Computed values

At the r²SCAN level, Ac2PH2Br (P-3m1) shows an E_form of -1.4 eV/atom.
At the r²SCAN level, Ca2Au4Zn3Al (P-4m2) shows a DOS at the Fermi level (SOC included) of 0.41 per eV per atom.
At the r2SCAN shifted to the HSE06 gap level, K4Cu3(HAsO4)2(AsO4)2 (P2_1/c) shows an E_onset (direct absorption, α = 1/μm) of 4.20 eV, a theoretical absorption onset relative to the band gap of 0.04 eV, an E_onset (direct absorption, α = 10/μm) of 4.21 eV, a direct-transition absorption coefficient α(589 nm) of 0.00 per μm and an ideal solar conversion efficiency of a 0.5 micron thick PV cell without phonon-assisted absorption of 0.0 %.
According to r2SCAN+rVV10, Ta2NiS4 (P-3m1) has a plasma frequency ω_p of 1.30 eV, a square root of the mean-square Fermi velocity of 2.48 ×10⁵ m/s, a ρλ of 94.4 ×10⁻¹⁶ Ω m², a min. plasma freq. of 0.50 eV, an ω_p,max of 1.55 eV and a ρ × λ (best axis) of 66.7 ×10⁻¹⁶ Ω m².
At the r²SCAN level, ScPd2Si (Pnma) shows a theoretical bandgap of 0.0 eV.
At the r2SCAN+rVV10 level, Se0.51Sb0.23As0.17P0.09 glass (remark: a learned potential made the glass) shows an ε_∞ of 11.5 and an ε_static of 24.5.
At the HSE06 level, iridium incorporated on the hafnium site in hafnium-silicon-oxygen glass (16.7 at.% Hf, 16.7 at.% Si and 66.7 at.% O) (remark: this method missed its lab check; a learned potential made the glass) shows a trap level σ over sites (vertical transition +1 → 0, energies from E_v) of 0.51 eV, a trap level σ over sites (vertical transition 0 → +1, energies from E_v) of 0.28 eV, a trap level σ over sites (vertical transition 0 → -1, energies from E_v) of 0.29 eV, a trap level σ over sites (vertical transition -1 → 0, energies from E_v) of 0.41 eV, a trap level σ over sites (vertical transition -2 → -1, energies from E_v) of 0.33 eV and a trap level σ over sites (vertical transition -2 → -3, energies from E_v) of 0.42 eV.
At the r²SCAN level, K9Sm3Si12O32F2 (P-1) shows a G-modulus of 32.0 GPa, a Young's modulus of elasticity of 80.5 GPa, a Poisson's ratio ν of 0.26, a mass per unit volume of 3.14 g/cm3, a bulk modulus B of 54.9 GPa and a universal elastic anisotropy (A_U) of 0.50.
According to r²SCAN, Rh2Sb (Pnma) has a mean atoms-in-molecules (AIM) charge on Rh of -0.34 e and a mean atoms-in-molecules (AIM) charge on Sb of 0.68 e.
At the r2SCAN+rVV10 level, wurtzite magnesium telluride shows a single-axis rms displacement u_rms (Mg, 0 K) of 0.064 Å and a single-axis rms displacement u_rms (Te, 0 K) of 0.045 Å.
At the r²SCAN level, Mg5Ag6Ga (Immm) shows a L* (CIELAB colour) of 87, a CIELAB a* of -2, a CIELAB b* (+ yellow, − blue) of -5 and a colour coordinate C* (CIELAB) of 5.
At the r2SCAN+rVV10 with HSE06 band edges level, a tetragonal ZnIn2Te4(100)/orthorhombic FeAs2(101) junction shows a hole barrier from ZnIn2Te4 into FeAs2 of -0.10 eV and an electron barrier from FeAs2 into ZnIn2Te4 of 0.02 eV.
According to r²SCAN, CaIr2Al4 (Pnma) has a bare Drude plasma energy of 3.57 eV, a minimum Drude plasma frequency over polarization directions of 2.86 eV, a lowest plasmon frequency of 17.48 eV, a plasmonic figure of merit −ε′/ε″ at 633 nm of 0.59, a solar energy absorption of an opaque layer of 35 % and a visible light transmission (VLT) through a 10 nm film of 29 %.
At the r2SCAN+rVV10 level, Y6CuBi2 (P-62m) shows a mean atoms-in-molecules (AIM) charge on Y of 1.18 e, a mean atoms-in-molecules (AIM) charge on Cu of -2.76 e and a mean atoms-in-molecules (AIM) charge on Bi of -2.15 e.
According to r2SCAN+rVV10, orthorhombic Hf3AlN(001) covered by cubic BaMoO3(110) has a work of separation (WoS) of 2.91 J/m2, a minimum interfacial distance of 2.08 Å and a contact potential difference of -0.29 eV.
At the r2SCAN+rVV10 level, LiSbAt4 (C2/m) shows a hole effective mass along [010] of 0.62 m₀, a hole effective mass at 5° from [10−1] of 0.63 m₀ and a hole effective mass m_h* at 24° from the (001) normal of 1.3 m₀.